YTe in P-6m2 / r2SCAN+rVV10 / DOS at E$_F$ with SOC 0.29 per eV per atom
Fr$_3$Rb$_2$(O$_2$)$_4$ in C2/m / HSE06 hybrid DFT / largest sphere-integrated O moment magnitude 0.32 μ_B